First-principles data

| formula | symmetry | theory | result |
|---|---|---|---|
| Ba2AgGa2 | C2/m | r2SCAN | unscreened plasma energy of the conduction electrons 1.85 eV; lowest unscreened intraband plasma energy over electric-field directions 1.34 eV; energy of the lowest plasmon mode 9.49 eV; localised surface plasmon Q factor (−ε_1/ε_2) for 633 nm light 0.35; solar absorptance at zero transmittance 47 %; daylight transmittance of a 10 nm film 41 % |
| InZrS2 | P3m1 | r2SCAN+rVV10 | unscreened plasma energy of the conduction electrons 4.24 eV; lowest unscreened intraband plasma energy over electric-field directions 1.83 eV; energy of the lowest plasmon mode 8.62 eV; solar absorptance at zero transmittance 53 %; daylight transmittance of a 10 nm film 50 %; hyperbolic window width 0.45 eV |
| TeSe | I4/m | r2SCAN+rVV10 | unscreened plasma energy of the conduction electrons 5.93 eV; lowest unscreened intraband plasma energy over electric-field directions 2.26 eV; energy of the lowest plasmon mode 6.31 eV; localised surface plasmon Q factor (−ε_1/ε_2) for 633 nm light 0.46; solar absorptance at zero transmittance 35 % |
| Sr3Zn4Ge4 | Immm | r2SCAN | unscreened plasma energy of the conduction electrons 2.14 eV; lowest unscreened intraband plasma energy over electric-field directions 1.14 eV; energy of the lowest plasmon mode 13.13 eV; solar absorptance at zero transmittance 47 %; daylight transmittance of a 10 nm film 13 %; hyperbolic window width 0.00 eV |
| Mg2Zn2Ga | Immm | r2SCAN | unscreened plasma energy of the conduction electrons 6.67 eV; lowest unscreened intraband plasma energy over electric-field directions 6.59 eV; energy of the lowest plasmon mode 12.57 eV; localised surface plasmon Q factor (−ε_1/ε_2) for 633 nm light 0.57; solar absorptance at zero transmittance 27 %; daylight transmittance of a 10 nm film 12 % |
| 1T-palladium diselenide | - | r2SCAN+rVV10 | unscreened plasma energy of the conduction electrons 4.52 eV; lowest unscreened intraband plasma energy over electric-field directions 4.22 eV; localised surface plasmon Q factor (−ε_1/ε_2) for 633 nm light 0.29; solar absorptance at zero transmittance 32 %; daylight transmittance of a 10 nm film 16 % |
| La5YMg2 | I4/mmm | r2SCAN | unscreened plasma energy of the conduction electrons 3.13 eV; lowest unscreened intraband plasma energy over electric-field directions 2.98 eV; energy of the lowest plasmon mode 10.25 eV; localised surface plasmon Q factor (−ε_1/ε_2) for 633 nm light 0.57; solar absorptance at zero transmittance 32 %; daylight transmittance of a 10 nm film 23 % |
| zinc monoarsenide | Cm | r2SCAN | unscreened plasma energy of the conduction electrons 1.71 eV; lowest unscreened intraband plasma energy over electric-field directions 0.81 eV; energy of the lowest plasmon mode 15.34 eV; onset of interband transitions 0.56 eV; solar absorptance at zero transmittance 61 % |
| La3NiAl3Sn2 | P-62m | r2SCAN | unscreened plasma energy of the conduction electrons 2.82 eV; lowest unscreened intraband plasma energy over electric-field directions 2.54 eV; energy of the lowest plasmon mode 13.07 eV; solar absorptance at zero transmittance 47 %; daylight transmittance of a 10 nm film 23 %; hyperbolic window width 0.00 eV |
| Ta2Pd3Pt4 | C2/m | r2SCAN | unscreened plasma energy of the conduction electrons 3.51 eV; lowest unscreened intraband plasma energy over electric-field directions 2.97 eV; solar absorptance at zero transmittance 43 %; daylight transmittance of a 10 nm film 16 %; hyperbolic window width 0.00 eV; interband ε_2 averaged over 800–2500 nm 35 |
| YZrRhIr | P4mm | r2SCAN | unscreened plasma energy of the conduction electrons 5.13 eV; lowest unscreened intraband plasma energy over electric-field directions 4.82 eV; energy of the lowest plasmon mode 11.53 eV; localised surface plasmon Q factor (−ε_1/ε_2) for 633 nm light 0.06; solar absorptance at zero transmittance 44 %; daylight transmittance of a 10 nm film 34 % |
| FePt2Zn | I4/mmm | r2SCAN | unscreened plasma energy of the conduction electrons 5.72 eV; lowest unscreened intraband plasma energy over electric-field directions 5.16 eV; solar absorptance at zero transmittance 41 %; daylight transmittance of a 10 nm film 19 %; hyperbolic window width 0.00 eV; interband ε_2 averaged over 800–2500 nm 23 |
| CaPd4Ag8 | I4/mmm | r2SCAN | unscreened plasma energy of the conduction electrons 5.42 eV; lowest unscreened intraband plasma energy over electric-field directions 5.36 eV; localised surface plasmon Q factor (−ε_1/ε_2) for 633 nm light 0.54; solar absorptance at zero transmittance 33 %; daylight transmittance of a 10 nm film 38 %; hyperbolic window width 0.00 eV |
| Ba2AgAu3Ge4 | P-4m2 | r2SCAN | unscreened plasma energy of the conduction electrons 4.58 eV; lowest unscreened intraband plasma energy over electric-field directions 3.27 eV; energy of the lowest plasmon mode 11.86 eV; localised surface plasmon Q factor (−ε_1/ε_2) for 633 nm light 0.32; solar absorptance at zero transmittance 41 %; daylight transmittance of a 10 nm film 40 % |
| Zr2Cu3Ga4 | Cmce | r2SCAN | unscreened plasma energy of the conduction electrons 3.65 eV; lowest unscreened intraband plasma energy over electric-field directions 3.01 eV; energy of the lowest plasmon mode 15.78 eV; localised surface plasmon Q factor (−ε_1/ε_2) for 633 nm light 0.10; solar absorptance at zero transmittance 42 %; daylight transmittance of a 10 nm film 28 % |
| Sc3MoAl8 | R3m | r2SCAN | unscreened plasma energy of the conduction electrons 1.87 eV; lowest unscreened intraband plasma energy over electric-field directions 1.11 eV; energy of the lowest plasmon mode 15.96 eV; solar absorptance at zero transmittance 41 %; daylight transmittance of a 10 nm film 17 %; hyperbolic window width 0.00 eV |